DFT results

crystal, symmetry, functional, NQR transition frequency ν(⁷⁹Br) [MHz]
AlTeBr3Cl4, "P2_13, no. 198", r²SCAN+D4, 239.9